Q: What does r2SCAN meta-GGA give for MgZn2Te3 [Pmn21]?
A: The unit cell volume is 362.9 Å³ and the number of formula units Z is 2.

Task: estimate the r²SCANh result for AsMgPSn [No. 9].
Answer: volume of the unit cell 417.6 Å³ and number of formula units Z 4

Task: estimate the DFT (PBEsol) result for Cd<sub>2</sub>MgTe<sub>3</sub> [No. 186].
Answer: unit cell volume 408.6 Å³ and number of formula units Z 2

Task: estimate the r2SCAN meta-GGA result for monoclinic zirconium(IV) oxide [No. 14].
Answer: unit-cell volume (12 atoms) 141.7 Å³

Q: What does r2SCAN meta-GGA give for RhV<sub>5</sub>Zn<sub>2</sub> [No. 115]?
A: The volume of the unit cell (8 atoms) is 105.5 Å³.

Task: estimate the DFT (PBE) result for Mg2Si [Fm-3m].
Answer: volume of the unit cell 257.4 Å³, number of atoms in the cell 12 and volume per atom 21.45 Å³

Task: estimate the PET-MAD-S 1.6 (machine-learned potential) result for Cd<sub>2</sub>N<sub>2</sub>Zn [No. 139].
Answer: unit cell volume (10 atoms) 144.0 Å³

Task: estimate the PET-OMAD-S (machine-learned potential) result for AsB<sub>4</sub>P<sub>2</sub>Sb [No. 25].
Answer: volume of the conventional unit cell 107.6 Å³ and number of formula units Z 1